First-principles data

compound & space group & system & theory & remark & result & measured \\
\hline
S65Ge35 glass & - & - & r²SCAN+rVV10 & a learned potential made the glass & density 2.768 g/cm3; Young modulus 18.637 GPa; average coordination number 2.667; average distance between bonded atoms 2.239 angstrom; energy of formation ΔE_f -0.278 eV/atom & - \\
monoclinic Ag8Zn2Al & C2/m & - & r2SCAN & - & real part of the dielectric function at 633 nm -16; optical dielectric constant (imaginary part, 633 nm) 4.2 & - \\
Ba2Zr7O16 & R-3 & at 300 K & r2SCAN & - & upper cut-off frequency enclosing 50% of the integrated spectral thermal conductivity κ(ω) for 100 nm grains 78 cm^-1; upper cut-off frequency enclosing 90% of the integrated spectral thermal conductivity κ(ω) for 100 nm grains 216 cm^-1 & - \\
monoclinic La3FeCu & C2/m & - & r2SCAN & - & cell volume per atom 27.9 Å³ per atom & - \\
monoclinic Ga2Al2GeO8 & C2/m & calculated at 600 K & r2SCAN & - & frequency at which the normalised accumulated lattice thermal conductivity reaches 50% 92 cm^-1; frequency at which the normalised accumulated lattice thermal conductivity reaches 90% 299 cm^-1 & - \\
Ag16Al15ReTe8S24 & P1 & no spin & r²SCANh & - & E_f -0.74 eV/atom & - \\
orthorhombic Fe2Pd4Pt & Immm & - & r2SCAN & - & E_f -0.10 eV/atom & - \\
rock-salt SrTe & Fm-3m & - & r²SCAN+rVV10 & - & rms atomic displacement of strontium per Cartesian direction at 0 K 0.045 angstrom; rms atomic displacement of tellurium per Cartesian direction at 0 K 0.041 angstrom & - \\
wurtz-stannite Cu2CdSiSe4 & - & uniaxial [100] strain of +2% & DD-PBE0 & - & computed band gap E_g 1.26 eV & - \\
monoclinic RhIrGe2 & P21/m & recoil-free γ-ray resonance absorption by iridium-193 & r2SCAN & - & Ir isomer shift relative to Ir metal -0.58 mm/s & - \\
AlAs(110) (F-43m)/CaO(100) (Fm-3m) interface & - & - & r²SCAN+rVV10 & - & work per unit area to separate the interface into two free surfaces 0.749 J/m²; minimum atom–atom distance between film and substrate 1.83 angstrom; dipole-induced potential shift at the interface 2.94 eV & - \\
rhombohedral CdGaPS & R3m & - & r²SCAN + spin-orbit coupling & - & undoped electrical conductivity over relaxation time at 900 K 0.00016 ×10¹⁸ per Ω m s & - \\
La48Ni15C & Cm & no spin & r2SCAN & - & cell volume per atom 30.3 Å³ per atom & - \\
CaSc2Te4 & P2/m & - & r²SCAN+rVV10 & - & C44 25.6 GPa; C55 30.1 GPa; C66 29.7 GPa; C15 -12.3 GPa; C25 8.5 GPa; C35 -2.1 GPa & - \\
rhombohedral KPaTe2 & R-3m & - & r²SCAN+rVV10 & - & nearest-neighbour bond length d(Pa–Te) 3.14 angstrom; nearest-neighbour bond length d(K–Te) 3.46 angstrom & - \\
hexagonal HfZrSbAs & P-6m2 & - & r2SCAN & - & cell volume per atom 22.0 Å³ per atom & - \\
Ca2Rh3Pt & R-3m & Ni substituting for Rh, 1 in 12 & r2SCAN & - & lattice parameter a 5.285 angstrom; lattice parameter c 13.16 angstrom; average bond length at the dopant site (6 nearest neighbors) 2.604 angstrom; ΔV/V (per-atom volumes) -0.910 % & - \\
monoclinic La4IrNSe2 & P2/m & - & r²SCAN+rVV10 & - & E_f -1.66 eV/atom & - \\
monoclinic Hf4AgSi4 & C2/m & - & r2SCAN & - & computed energy gap including spin-orbit interaction 0.00 eV & - \\
PuBr3·6H2O & P2/c & - & r²SCAN+rVV10 & - & formation energy relative to the convex hull 0.0 meV atom⁻¹; E_coh per atom 3.68 eV/atom; density 3.62 g/cm3; ΔE_f with SOC -1.256 eV/atom & density = 3.47 g/cm³ (298 K, X-ray) \\
tetragonal Na2NpGeO6 & P42/m & - & r²SCAN+U & - & Np magnetic moment 0.85 μB & - \\
cubic YMgAg2 & Fm-3m & - & r2SCAN & - & C11 92.7 GPa; C12 60.8 GPa; C44 19.0 GPa & - \\
orthorhombic Ca2HfOS3 & Immm & - & HSE06 & - & computed band gap E_g 2.43 eV & - \\
(001)-oriented monoclinic MnFeSi2O6 surface & C2/c & terminated by O over O and O & r²SCAN+U & - & local magnetic moment of the topmost Fe atoms 3.33 μB; local magnetic moment of the topmost Mn atoms 4.11 μB & - \\